When InMg$_2$Rh$_3$ [P4/mmm] is calculated with DFT (PBEsol), the theoretical band gap is 0.00 eV.